Calculated properties

gamma-manganese oxyhydroxide (No. 14), at 600 kelvin by r2SCAN+U → 50% quantile of the κ_L-weighted phonon frequency distribution for a 100 nm grain size 124 1/cm, 90% quantile of the κ_L-weighted phonon frequency distribution for a 100 nm grain size 290 1/cm
Ba5SrTe6 (No. 12), at 300 kelvin by r2SCAN+rVV10 → 50% quantile of the κ_L-weighted phonon frequency distribution for a 100 nm grain size 52 1/cm, 90% quantile of the κ_L-weighted phonon frequency distribution for a 100 nm grain size 85 1/cm
rhabdophane-type neodymium phosphate, at 300 kelvin by DFT (r2SCAN) → 50% quantile of the κ_L-weighted phonon frequency distribution for a 100 nm grain size 67 1/cm, 90% quantile of the κ_L-weighted phonon frequency distribution for a 100 nm grain size 208 1/cm
BaBAsS4 (Pnma), at 600 K by r2SCAN+rVV10 → 50% quantile of the κ_L-weighted phonon frequency distribution for a 100 nm grain size 41 1/cm, 90% quantile of the κ_L-weighted phonon frequency distribution for a 100 nm grain size 164 1/cm
BaCo2Si2O7 (No. 15), at 300 kelvin by r2SCAN+U → 50% quantile of the κ_L-weighted phonon frequency distribution for a 100 nm grain size 43 1/cm, 90% quantile of the κ_L-weighted phonon frequency distribution for a 100 nm grain size 177 1/cm
sodium cadmium phosphate (NaCdPO4) (No. 62), at 300 kelvin by DFT (r2SCAN) → 50% quantile of the κ_L-weighted phonon frequency distribution for a 100 nm grain size 64 1/cm, 90% quantile of the κ_L-weighted phonon frequency distribution for a 100 nm grain size 176 1/cm
Pd3(AsO4)2 (No. 2), at 600 kelvin by DFT (r2SCAN) → 50% quantile of the κ_L-weighted phonon frequency distribution for a 100 nm grain size 61 1/cm, 90% quantile of the κ_L-weighted phonon frequency distribution for a 100 nm grain size 166 1/cm
Sr2GeSe2S2 (No. 40), at 300 kelvin by r2SCAN+rVV10 → 50% quantile of the κ_L-weighted phonon frequency distribution for a 100 nm grain size 41 1/cm, 90% quantile of the κ_L-weighted phonon frequency distribution for a 100 nm grain size 117 1/cm
Dy2Sn2O7 (Fd-3m), at 300 K by DFT (r2SCAN) → 50% quantile of the κ_L-weighted phonon frequency distribution for a 100 nm grain size 64 1/cm, 90% quantile of the κ_L-weighted phonon frequency distribution for a 100 nm grain size 266 1/cm
Nd2Be2SiO7 (P-421m), at 300 K by DFT (r2SCAN) → 50% quantile of the κ_L-weighted phonon frequency distribution for a 100 nm grain size 84 1/cm, 90% quantile of the κ_L-weighted phonon frequency distribution for a 100 nm grain size 293 1/cm
Ge2SiAs3 (No. 12), at 300 kelvin by r2SCAN+rVV10 → 50% quantile of the κ_L-weighted phonon frequency distribution for a 100 nm grain size 70 1/cm, 90% quantile of the κ_L-weighted phonon frequency distribution for a 100 nm grain size 124 1/cm
Ho2O2Se (P-3m1), at 600 K by DFT (r2SCAN) → 50% quantile of the κ_L-weighted phonon frequency distribution for a 100 nm grain size 92 1/cm, 90% quantile of the κ_L-weighted phonon frequency distribution for a 100 nm grain size 153 1/cm
CaB2C6 (No. 42), at 300 kelvin by DFT (r2SCAN) → 50% quantile of the κ_L-weighted phonon frequency distribution for a 100 nm grain size 490 1/cm, 90% quantile of the κ_L-weighted phonon frequency distribution for a 100 nm grain size 829 1/cm
Zr2Pd2GaSb (No. 122), at 300 kelvin by DFT (r2SCAN) → 50% quantile of the κ_L-weighted phonon frequency distribution for a 100 nm grain size 84 1/cm, 90% quantile of the κ_L-weighted phonon frequency distribution for a 100 nm grain size 146 1/cm
vanadium nitride (VN) (No. 109), at 300 kelvin by DFT (r2SCAN) → 50% quantile of the κ_L-weighted phonon frequency distribution for a 100 nm grain size 285 1/cm, 90% quantile of the κ_L-weighted phonon frequency distribution for a 100 nm grain size 420 1/cm
Cu2HgSnSe2S2 (No. 42), at 300 kelvin by DFT (r2SCAN) → 50% quantile of the κ_L-weighted phonon frequency distribution for a 100 nm grain size 35 1/cm, 90% quantile of the κ_L-weighted phonon frequency distribution for a 100 nm grain size 96 1/cm
GaCr3VTe8 (No. 160), at 600 kelvin by r2SCAN+rVV10 → 50% quantile of the κ_L-weighted phonon frequency distribution for a 100 nm grain size 36 1/cm, 90% quantile of the κ_L-weighted phonon frequency distribution for a 100 nm grain size 81 1/cm
InCr2VO6 (No. 146), at 600 kelvin by r2SCAN+U → 50% quantile of the κ_L-weighted phonon frequency distribution for a 100 nm grain size 90 1/cm, 90% quantile of the κ_L-weighted phonon frequency distribution for a 100 nm grain size 268 1/cm
VFe4AlSi2 (No. 166), at 600 kelvin by DFT (r2SCAN) → 50% quantile of the κ_L-weighted phonon frequency distribution for a 100 nm grain size 211 1/cm, 90% quantile of the κ_L-weighted phonon frequency distribution for a 100 nm grain size 314 1/cm
HfVSi2O7 (C2), at 300 K by r2SCAN+U → 50% quantile of the κ_L-weighted phonon frequency distribution for a 100 nm grain size 80 1/cm, 90% quantile of the κ_L-weighted phonon frequency distribution for a 100 nm grain size 284 1/cm
CeCr(BO3)2 (No. 148), at 600 kelvin by r2SCAN+U → 50% quantile of the κ_L-weighted phonon frequency distribution for a 100 nm grain size 81 1/cm, 90% quantile of the κ_L-weighted phonon frequency distribution for a 100 nm grain size 320 1/cm
Ba2CuHgO4 (P4/mmm), at 300 K by DFT (r2SCAN) → 50% quantile of the κ_L-weighted phonon frequency distribution for a 100 nm grain size 77 1/cm, 90% quantile of the κ_L-weighted phonon frequency distribution for a 100 nm grain size 281 1/cm
zirconium disulfide (ZrS2) (No. 186), at 300 kelvin by r2SCAN+rVV10 → 50% quantile of the κ_L-weighted phonon frequency distribution for a 100 nm grain size 87 1/cm, 90% quantile of the κ_L-weighted phonon frequency distribution for a 100 nm grain size 167 1/cm
SrCa4P8 (C2/m), at 300 K by DFT (r2SCAN) → 50% quantile of the κ_L-weighted phonon frequency distribution for a 100 nm grain size 85 1/cm, 90% quantile of the κ_L-weighted phonon frequency distribution for a 100 nm grain size 190 1/cm